Calculated properties

Within r²SCAN, ordered SnAs0.2P0.8 (Immm, No. 71) is found to have a volume of the conventional unit cell of 437.4 Å³, a number of atoms in the cell of 20 and a volume per atom of 21.87 Å³.
Within r²SCAN, Na2LiWO3F3 (R3, No. 146) is found to have a volume of the conventional unit cell (hexagonal axes, Z = 3) of 369.3 Å³.
Ba2Cu2PSbF2 (P4mm) was studied in SevenNet-l3i5 (machine-learned potential), where its volume of the conventional unit cell equals 174.5 Å³ and its number of atoms in the cell equals 8.
SrPtZn (P4/nmm) was studied in PBEsol, where its volume of the conventional unit cell equals 133.0 Å³, its number of atoms in the cell equals 6 and its volume per atom equals 22.17 Å³.
Within r2SCAN+rVV10, Tl2HgGeTe4 (I-42m, No. 121) is found to have a volume of the conventional unit cell of 505.0 Å³ and a number of atoms in the cell of 16.
Within PET-OMat-S (machine-learned potential), HfRuNiSi2 (I-4m2) is found to have a volume of the conventional unit cell (10 atoms) of 145.1 Å³.
Within MACE-MPA-0 (machine-learned potential), CdHgS2 (Pmc21, No. 26) is found to have a volume of the conventional unit cell of 213.7 Å³ and a number of formula units Z of 2.
BaAg2Ge2 (I4/mmm, No. 139) was studied in r²SCAN, where its volume of the conventional unit cell equals 229.5 Å³, its number of atoms in the cell equals 10 and its volume per atom equals 22.95 Å³.